First-principles data

Na₃CoCr₃O₈ (space group R-3m, No. 166) was studied in r²SCAN+U, where its hole effective mass in the ab plane equals 3.8 mₑ and its c-axis hole mass mh,c equals 7.8 mₑ.
Within DFT (r2SCAN), Ca₂YAl₉ (space group R-3m, No. 166) is found to have a reflectivity at 450 nm of 66 %, a reflectivity at 550 nm of 66 %, a reflectivity at 633 nm of 67 % and a reflectivity at 650 nm of 67 %.
Within DFT (r2SCAN), PtSbS (space group P2₁3, No. 198) is found to have a modulus of elasticity in shear of 38.5 GPa, a Young modulus of 103 GPa, a Poisson's ratio of 0.34, a ρ_calc of 9.52 g/cc, a bulk modulus under hydrostatic loading of 109 GPa and a Ranganathan–Ostoja-Starzewski anisotropy index of 0.05.
Ba₂Ca₂SeSTe₂ (space group Pm, No. 6) ((1,1) superlattice) was studied in DFT-PBEsol (remark: doubtful), where its average electron effective mass equals 0.37 mₑ.